DFT results

r2SCAN gives Ni6Ge2Sb in P-62m an elastic constant (C11) of 281 GPa, an elastic constant (C12) of 153 GPa, an elastic constant (C13) of 138 GPa, an elastic constant (C33) of 168 GPa and an elastic constant (C44) of 63.9 GPa.
r2SCAN+rVV10 predicts that C10H10N2O8S2Zn in P-1 has an elastic constant (C11) of 25.1 GPa, an elastic constant (C12) of 18.8 GPa, an elastic constant (C13) of 11.5 GPa, an elastic constant (C22) of 75.2 GPa, an elastic constant (C23) of 16.7 GPa and an elastic constant (C33) of 36.8 GPa.
r2SCAN predicts that SnZnBa2 in P21/m has an elastic constant (C44) of 23.2 GPa, an elastic constant (C55) of 11.0 GPa, an elastic constant (C66) of 16.6 GPa, an elastic constant (C15) of -0.7 GPa, an elastic constant (C25) of -1.5 GPa and an elastic constant (C35) of 0.1 GPa.
r2SCAN predicts that chalcopyrite silver aluminum disulfide in I-42d has an elastic constant (C11) of 92.2 GPa, an elastic constant (C12) of 61.3 GPa, an elastic constant (C13) of 61.5 GPa, an elastic constant (C33) of 82.8 GPa, an elastic constant (C44) of 24.3 GPa and an elastic constant (C66) of 32.1 GPa.